Computed values

| Compound | Space group | Case | Theory | Result |
|---|---|---|---|---|
| rhombohedral Al₃FeZn₂O₈ | R3̄m | T/K = 300 | r²SCAN+U | κph 25 W/(m·K); κ_lat without phonon-isotope scattering 25 W/(m·K); lattice thermal conductivity at a crystallite size of 100 nm 12 W/(m·K); lattice thermal diffusivity αL 8.3 mm²/s; volumetric heat capacity at constant volume 2.99 MJ/(m³ K); heat-capacity-weighted anharmonic phonon linewidth as a percentage of frequency 1.0 |
| monoclinic VNaO₂F₂ | P2₁ | T/K = 300 | r2SCAN | κph 2.5 W/(m·K); κ_lat without phonon-isotope scattering 2.5 W/(m·K); lattice thermal conductivity at a crystallite size of 100 nm 2.3 W/(m·K); lattice thermal diffusivity αL 0.98 mm²/s; volumetric heat capacity at constant volume 2.57 MJ/(m³ K); heat-capacity-weighted anharmonic phonon linewidth as a percentage of frequency 5.2 |
| orthorhombic IrCaO₃ | Pnma | T/K = 600 | r2SCAN | κ_lat (a axis) 4.4 W/(m·K); κL,b 4.1 W/(m·K); c-axis lattice thermal conductivity 3.5 W/(m·K) |
| triclinic IrP₃O₉ | P1̄ | T/K = 600 | r2SCAN | κph 2.7 W/(m·K); κ_lat without phonon-isotope scattering 2.7 W/(m·K); lattice thermal conductivity at a crystallite size of 100 nm 2.2 W/(m·K); lattice thermal diffusivity αL 1.1 mm²/s; volumetric heat capacity at constant volume 2.50 MJ/(m³ K); heat-capacity-weighted anharmonic phonon linewidth as a percentage of frequency 3.6 |
| ZnBeS2 | Cm | at 300 K | r2SCAN | κph 19 W/(m·K); κ_lat without phonon-isotope scattering 20 W/(m·K); lattice thermal conductivity at a crystallite size of 100 nm 7.5 W/(m·K); lattice thermal diffusivity αL 9.6 mm²/s; volumetric heat capacity at constant volume 2.02 MJ/(m³ K); heat-capacity-weighted anharmonic phonon linewidth as a percentage of frequency 0.70 |
| orthorhombic IrInSc₂O₈ | Cmmm | T/K = 300 | r2SCAN | κ_lat (a axis) 11 W/(m·K); κL,b 7.7 W/(m·K); c-axis lattice thermal conductivity 11 W/(m·K) |
| orthorhombic BaP | Pbca | T/K = 300 | r²SCAN+rVV10 | κph 2.4 W/(m·K); κ_lat without phonon-isotope scattering 2.4 W/(m·K); lattice thermal conductivity at a crystallite size of 100 nm 1.7 W/(m·K); lattice thermal diffusivity αL 2.0 mm²/s; volumetric heat capacity at constant volume 1.21 MJ/(m³ K); heat-capacity-weighted anharmonic phonon linewidth as a percentage of frequency 1.9 |
| trigonal Zn₇MgO₈ | P3m1 | T/K = 300 | r2SCAN | κph 29 W/(m·K); κ_lat without phonon-isotope scattering 31 W/(m·K); lattice thermal conductivity at a crystallite size of 100 nm 13 W/(m·K); lattice thermal diffusivity αL 10 mm²/s; volumetric heat capacity at constant volume 2.78 MJ/(m³ K); heat-capacity-weighted anharmonic phonon linewidth as a percentage of frequency 0.90 |
| GdCr3(BO3)4 | R32 | at 600 K | r²SCAN+U | κph 4.0 W/(m·K); κ_lat without phonon-isotope scattering 4.1 W/(m·K); lattice thermal conductivity at a crystallite size of 100 nm 3.5 W/(m·K); lattice thermal diffusivity αL 1.1 mm²/s; volumetric heat capacity at constant volume 3.56 MJ/(m³ K); heat-capacity-weighted anharmonic phonon linewidth as a percentage of frequency 2.4 |
| tetragonal SnIn₂MgAs₄ | I4̄2m | T/K = 300 | r²SCAN+rVV10 | κph 13 W/(m·K); κ_lat without phonon-isotope scattering 13 W/(m·K); lattice thermal conductivity at a crystallite size of 100 nm 4.5 W/(m·K); lattice thermal diffusivity αL 9.0 mm²/s; volumetric heat capacity at constant volume 1.41 MJ/(m³ K); heat-capacity-weighted anharmonic phonon linewidth as a percentage of frequency 0.86 |
| monoclinic CoNiY₂O₆ | P2₁/c | T/K = 600 | r²SCAN+U | κph 3.8 W/(m·K); κ_lat without phonon-isotope scattering 3.8 W/(m·K); lattice thermal conductivity at a crystallite size of 100 nm 3.2 W/(m·K); lattice thermal diffusivity αL 1.0 mm²/s; volumetric heat capacity at constant volume 3.63 MJ/(m³ K); heat-capacity-weighted anharmonic phonon linewidth as a percentage of frequency 3.6 |
| trigonal ZrLi₂N₂ | P3̄m1 | T/K = 600 | r2SCAN | κph 6.0 W/(m·K); κ_lat without phonon-isotope scattering 6.1 W/(m·K); lattice thermal conductivity at a crystallite size of 100 nm 4.8 W/(m·K); lattice thermal diffusivity αL 1.6 mm²/s; volumetric heat capacity at constant volume 3.74 MJ/(m³ K); heat-capacity-weighted anharmonic phonon linewidth as a percentage of frequency 4.6 |
| trigonal MnBr₂ | P3̄m1 | T/K = 300 | r²SCAN+U+rVV10 | κ_lat (a axis) 3.8 W/(m·K); κL,b 3.8 W/(m·K); c-axis lattice thermal conductivity 0.71 W/(m·K) |
| monoclinic AgYSeS | P2₁ | T/K = 300 | r2SCAN | κ_lat (a axis) 1.4 W/(m·K); κL,b 1.5 W/(m·K); c-axis lattice thermal conductivity 1.4 W/(m·K) |
| orthorhombic MgCaSrAsP | Cmc2₁ | T/K = 600 | r²SCAN+rVV10 | κph 1.7 W/(m·K); κ_lat without phonon-isotope scattering 1.7 W/(m·K); lattice thermal conductivity at a crystallite size of 100 nm 1.4 W/(m·K); lattice thermal diffusivity αL 1.1 mm²/s; volumetric heat capacity at constant volume 1.58 MJ/(m³ K); heat-capacity-weighted anharmonic phonon linewidth as a percentage of frequency 3.1 |
| triclinic FeSeO₄F | P1̄ | T/K = 300 | r²SCAN+U | κ_lat (a axis) 3.5 W/(m·K); κL,b 3.4 W/(m·K); c-axis lattice thermal conductivity 3.8 W/(m·K) |
| Be2SnSiAs4 | I-4 | at 300 K | r2SCAN | κph 35 W/(m·K); κ_lat without phonon-isotope scattering 37 W/(m·K); lattice thermal conductivity at a crystallite size of 100 nm 11 W/(m·K); lattice thermal diffusivity αL 20 mm²/s; volumetric heat capacity at constant volume 1.71 MJ/(m³ K); heat-capacity-weighted anharmonic phonon linewidth as a percentage of frequency 0.34 |
| tetragonal MnSrSbF | P4/nmm | T/K = 300 | r2SCAN | κph 3.9 W/(m·K); κ_lat without phonon-isotope scattering 3.9 W/(m·K); lattice thermal conductivity at a crystallite size of 100 nm 2.7 W/(m·K); lattice thermal diffusivity αL 2.2 mm²/s; volumetric heat capacity at constant volume 1.78 MJ/(m³ K); heat-capacity-weighted anharmonic phonon linewidth as a percentage of frequency 1.8 |
| LaHfSbO6 | P-31c | at 300 K | r2SCAN | κ_lat (a axis) 6.3 W/(m·K); κL,b 6.3 W/(m·K); c-axis lattice thermal conductivity 4.5 W/(m·K) |
| trigonal TiGeMoO₆ | P3̄1c | T/K = 600 | r²SCAN+U | κph 4.6 W/(m·K); κ_lat without phonon-isotope scattering 4.6 W/(m·K); lattice thermal conductivity at a crystallite size of 100 nm 3.9 W/(m·K); lattice thermal diffusivity αL 1.3 mm²/s; volumetric heat capacity at constant volume 3.67 MJ/(m³ K); heat-capacity-weighted anharmonic phonon linewidth as a percentage of frequency 4.9 |
| trigonal Mn₂PS₆ | P3̄1m | T/K = 600 | r²SCAN+rVV10 | κph 15 W/(m·K); κ_lat without phonon-isotope scattering 15 W/(m·K); lattice thermal conductivity at a crystallite size of 100 nm 11 W/(m·K); lattice thermal diffusivity αL 6.9 mm²/s; volumetric heat capacity at constant volume 2.22 MJ/(m³ K); heat-capacity-weighted anharmonic phonon linewidth as a percentage of frequency 1.0 |
| Li3BO3 | P21/c | at 300 K | r2SCAN | κ_lat (a axis) 8.0 W/(m·K); κL,b 6.0 W/(m·K); c-axis lattice thermal conductivity 8.0 W/(m·K) |
| K2PdS2 | Immm | at 300 K | r2SCAN | κph 3.6 W/(m·K); κ_lat without phonon-isotope scattering 3.7 W/(m·K); lattice thermal conductivity at a crystallite size of 100 nm 2.9 W/(m·K); lattice thermal diffusivity αL 2.3 mm²/s; volumetric heat capacity at constant volume 1.61 MJ/(m³ K); heat-capacity-weighted anharmonic phonon linewidth as a percentage of frequency 2.0 |
| triclinic Hf₃CeO₈ | P1 | T/K = 300 | r2SCAN | κ_lat (a axis) 5.0 W/(m·K); κL,b 5.3 W/(m·K); c-axis lattice thermal conductivity 4.8 W/(m·K) |
| monoclinic VOF | P2₁ | T/K = 300 | r²SCAN+U | κph 14 W/(m·K); κ_lat without phonon-isotope scattering 14 W/(m·K); lattice thermal conductivity at a crystallite size of 100 nm 9.2 W/(m·K); lattice thermal diffusivity αL 4.6 mm²/s; volumetric heat capacity at constant volume 2.93 MJ/(m³ K); heat-capacity-weighted anharmonic phonon linewidth as a percentage of frequency 1.1 |
| CaIn2TiO6 | R3 | at 300 K | r2SCAN | κph 7.6 W/(m·K); κ_lat without phonon-isotope scattering 7.6 W/(m·K); lattice thermal conductivity at a crystallite size of 100 nm 4.2 W/(m·K); lattice thermal diffusivity αL 2.9 mm²/s; volumetric heat capacity at constant volume 2.62 MJ/(m³ K); heat-capacity-weighted anharmonic phonon linewidth as a percentage of frequency 2.5 |
| monoclinic BaP₃ | C2/m | T/K = 600 | r2SCAN | κ_lat (a axis) 2.1 W/(m·K); κL,b 1.4 W/(m·K); c-axis lattice thermal conductivity 1.2 W/(m·K) |
| RbEu(SO4)2 | C2/c | at 600 K | r2SCAN | κph 0.77 W/(m·K); κ_lat without phonon-isotope scattering 0.77 W/(m·K); lattice thermal conductivity at a crystallite size of 100 nm 0.74 W/(m·K); lattice thermal diffusivity αL 0.31 mm²/s; volumetric heat capacity at constant volume 2.53 MJ/(m³ K); heat-capacity-weighted anharmonic phonon linewidth as a percentage of frequency 6.4 |
| orthorhombic Ba₂Si | Pnma | T/K = 600 | r2SCAN | κ_lat (a axis) 0.55 W/(m·K); κL,b 0.57 W/(m·K); c-axis lattice thermal conductivity 0.57 W/(m·K) |
| MnSi(BO3)2 | R-3 | at 300 K | r²SCAN+U | κph 15 W/(m·K); κ_lat without phonon-isotope scattering 15 W/(m·K); lattice thermal conductivity at a crystallite size of 100 nm 9.9 W/(m·K); lattice thermal diffusivity αL 5.4 mm²/s; volumetric heat capacity at constant volume 2.75 MJ/(m³ K); heat-capacity-weighted anharmonic phonon linewidth as a percentage of frequency 1.0 |
| rhombohedral Co₃NiO₈ | R3̄m | T/K = 600 | r²SCAN+U+rVV10 | κph 59 W/(m·K); κ_lat without phonon-isotope scattering 60 W/(m·K); lattice thermal conductivity at a crystallite size of 100 nm 36 W/(m·K); lattice thermal diffusivity αL 16 mm²/s; volumetric heat capacity at constant volume 3.75 MJ/(m³ K); heat-capacity-weighted anharmonic phonon linewidth as a percentage of frequency 0.62 |
| SrCo2(PO4)2 | P-1 | at 300 K | r²SCAN+U | κ_lat (a axis) 2.5 W/(m·K); κL,b 2.1 W/(m·K); c-axis lattice thermal conductivity 2.1 W/(m·K) |